Simulation summary

Compound & Symmetry & Functional & Result \\
\hline
Zr$_4$MoZn$_3$ & P4/mmm & r²SCAN & 4d-projected electron count per Zr site in the occupied bands 3.4; occupied Zr 4d band center relative to the Fermi level -1.63 eV; 4d-projected electron count per Mo site in the occupied bands 5.5; occupied Mo 4d band center relative to the Fermi level -1.51 eV; 3d-projected electron count per Zn site in the occupied bands 9.9; occupied Zn 3d band center relative to the Fermi level -7.17 eV \\
SrRuGa & P4/nmm & r²SCAN & 4d-projected electron count per Ru site in the occupied bands 7.7; occupied Ru 4d band center relative to the Fermi level -1.65 eV; 4s-projected electron count per Ga site in the occupied bands 1.3; occupied Ga 4s band center relative to the Fermi level -6.45 eV; 4p-projected electron count per Ga site in the occupied bands 2.4; occupied Ga 4p band center relative to the Fermi level -2.31 eV \\
HoPt$_3$ & Pm$\bar{3}$m & r²SCAN & 5d-projected electron count per Ho site in the occupied bands 2.3; occupied Ho 5d band center relative to the Fermi level -3.44 eV; 5d-projected electron count per Pt site in the occupied bands 9.0; occupied Pt 5d band center relative to the Fermi level -3.06 eV \\
Rh2PdSn4 & C2/m & r²SCAN & 5p-projected electron count per Sn site in the occupied bands 2.4; occupied Sn 5p band center relative to the Fermi level -3.14 eV \\
BaIrIn$_2$ & Cmcm & r²SCAN & 5p-projected electron count per In site in the occupied bands 2.2; occupied In 5p band center relative to the Fermi level -2.72 eV \\
Sc5MgIn3 & P63/mcm & r²SCAN & 3d-projected electron count per Sc site in the occupied bands 1.9; occupied Sc 3d band center relative to the Fermi level -1.31 eV; 5s-projected electron count per In site in the occupied bands 1.3; occupied In 5s band center relative to the Fermi level -5.89 eV; 5p-projected electron count per In site in the occupied bands 2.9; occupied In 5p band center relative to the Fermi level -1.97 eV \\
Pd$_4$AgAu$_5$ & P4/mmm & r²SCAN & 4d-projected electron count per Pd site in the occupied bands 9.4; occupied Pd 4d band center relative to the Fermi level -2.03 eV; 4d-projected electron count per Ag site in the occupied bands 9.8; occupied Ag 4d band center relative to the Fermi level -4.46 eV; 5d-projected electron count per Au site in the occupied bands 9.8; occupied Au 5d band center relative to the Fermi level -3.79 eV \\
Zr$_4$CoAu & P4/mcc & r²SCAN & 4d-projected electron count per Zr site in the occupied bands 3.1; occupied Zr 4d band center relative to the Fermi level -1.51 eV; 3d-projected electron count per Co site in the occupied bands 7.9; occupied Co 3d band center relative to the Fermi level -2.05 eV; 5d-projected electron count per Au site in the occupied bands 9.5; occupied Au 5d band center relative to the Fermi level -5.63 eV \\
BaPd$_4$Si$_{12}$ & Im$\bar{3}$ & r²SCAN & 5p-projected electron count per Ba site in the occupied bands 5.9; occupied Ba 5p band center relative to the Fermi level -12.83 eV; 4d-projected electron count per Pd site in the occupied bands 9.2; occupied Pd 4d band center relative to the Fermi level -4.02 eV; 3p-projected electron count per Si site in the occupied bands 2.7; occupied Si 3p band center relative to the Fermi level -3.19 eV \\
hexagonal gallium sesquisulfide & - & r²SCAN & 4s-projected electron count per Ga site in the occupied bands 1.0; occupied Ga 4s band center relative to the valence band maximum -7.78 eV; 4p-projected electron count per Ga site in the occupied bands 1.6; 3p-projected electron count per S site in the occupied bands 4.6; occupied S 3p band center relative to the valence band maximum -2.80 eV \\
MgGa4Al3 & Pmma & r²SCAN & 4s-projected electron count per Ga site in the occupied bands 1.2; occupied Ga 4s band center relative to the Fermi level -5.71 eV; 4p-projected electron count per Ga site in the occupied bands 2.2; occupied Ga 4p band center relative to the Fermi level -4.14 eV; 3p-projected electron count per Al site in the occupied bands 1.9; occupied Al 3p band center relative to the Fermi level -4.72 eV \\
Fr$_2$BiF$_6$ & P$\bar{3}$m1 & r²SCAN & 6s-projected electron count per Bi site in the occupied bands 1.5; occupied Bi 6s band center relative to the valence band maximum -8.20 eV; 6p-projected electron count per Bi site in the occupied bands 0.9; occupied Bi 6p band center relative to the valence band maximum -4.85 eV; 2p-projected electron count per F site in the occupied bands 5.6; occupied F 2p band center relative to the valence band maximum -3.20 eV \\
Sr2Ni4AlGe3 & P-4m2 & r²SCAN & 4p-projected electron count per Ge site in the occupied bands 3.3; occupied Ge 4p band center relative to the Fermi level -3.02 eV \\
C5H4CdN10 & P-1 & r2SCAN+rVV10 & 4d-projected electron count per Cd site in the occupied bands 10; occupied Cd 4d band center relative to the valence band maximum -7.08 eV; 2p-projected electron count per C site in the occupied bands 2.4; occupied C 2p band center relative to the valence band maximum -5.74 eV; 2p-projected electron count per N site in the occupied bands 3.3; occupied N 2p band center relative to the valence band maximum -4.62 eV \\
MoZn$_7$ & Fm$\bar{3}$m & r²SCAN & 4d-projected electron count per Mo site in the occupied bands 6.4; occupied Mo 4d band center relative to the Fermi level -1.85 eV; 3d-projected electron count per Zn site in the occupied bands 10; occupied Zn 3d band center relative to the Fermi level -7.66 eV \\
Ti$_3$Ir$_2$Ga$_3$ & P$\bar{6}$2m & r²SCAN & 3d-projected electron count per Ti site in the occupied bands 2.8; occupied Ti 3d band center relative to the Fermi level -2.47 eV; 5d-projected electron count per Ir site in the occupied bands 7.9; occupied Ir 5d band center relative to the Fermi level -3.65 eV; 4s-projected electron count per Ga site in the occupied bands 1.1; occupied Ga 4s band center relative to the Fermi level -6.75 eV \\
Tb-AV-22 (H$_2$K$_3$O$_{10}$Si$_3$Tb) & - & r²SCAN & 3p-projected electron count per Si site in the occupied bands 0.9; occupied Si 3p band center relative to the valence band maximum -3.72 eV; 2p-projected electron count per O site in the occupied bands 5.1; occupied O 2p band center relative to the valence band maximum -2.06 eV \\
Ti$_3$Fe$_2$Co & P4/mmm & r²SCAN & 3d-projected electron count per Ti site in the occupied bands 2.9; occupied Ti 3d band center relative to the Fermi level -2.21 eV; 3d-projected electron count per Fe site in the occupied bands 6.9; occupied Fe 3d band center relative to the Fermi level -1.91 eV; 3d-projected electron count per Co site in the occupied bands 7.8; occupied Co 3d band center relative to the Fermi level -2.48 eV \\
La$_4$RuPt & C2/c & r²SCAN & 5d-projected electron count per La site in the occupied bands 2.1; occupied La 5d band center relative to the Fermi level -1.85 eV; 4f-projected electron count per La site in the occupied bands 0.2; occupied La 4f band center relative to the Fermi level -2.08 eV; 4d-projected electron count per Ru site in the occupied bands 7.4; occupied Ru 4d band center relative to the Fermi level -2.36 eV \\
Zr$_2$Co$_2$Sn & Cmmm & r²SCAN & 4d-projected electron count per Zr site in the occupied bands 3.2; occupied Zr 4d band center relative to the Fermi level -2.28 eV; 3d-projected electron count per Co site in the occupied bands 7.8; occupied Co 3d band center relative to the Fermi level -2.27 eV; 5s-projected electron count per Sn site in the occupied bands 1.4; occupied Sn 5s band center relative to the Fermi level -7.94 eV \\
C$_{12}$H$_{18}$Br$_2$N$_2$O$_2$ & P$\bar{1}$ & r2SCAN+rVV10 & 2p-projected electron count per N site in the occupied bands 2.7; occupied N 2p band center relative to the valence band maximum -6.28 eV; 4p-projected electron count per Br site in the occupied bands 5.7; occupied Br 4p band center relative to the valence band maximum -0.39 eV \\
FeCo$_{14}$Ga & Cmmm & r²SCAN & 3d-projected electron count per Fe site in the occupied bands 6.7; occupied Fe 3d band center relative to the Fermi level -3.32 eV; 3d-projected electron count per Co site in the occupied bands 7.7; occupied Co 3d band center relative to the Fermi level -3.19 eV; 4s-projected electron count per Ga site in the occupied bands 1.3; occupied Ga 4s band center relative to the Fermi level -8.07 eV \\
Ca$_5$Zn$_3$ & P4/mmm & r²SCAN & 3d-projected electron count per Zn site in the occupied bands 10; occupied Zn 3d band center relative to the Fermi level -7.15 eV \\
La2Co2Ga & Immm & r²SCAN & 4s-projected electron count per Ga site in the occupied bands 1.2; occupied Ga 4s band center relative to the Fermi level -6.86 eV; 4p-projected electron count per Ga site in the occupied bands 2.3; occupied Ga 4p band center relative to the Fermi level -2.45 eV \\